Cd3 Se4 Te1 Zn2 (Imm2) by optPBE-vdW → unit cell volume 571.7 Å³, number of formula units Z 2
F4 Gd3 S2 (I4/mmm) by PBEsol → unit cell volume 289.6 Å³, number of atoms in the cell 18, volume per atom 16.09 Å³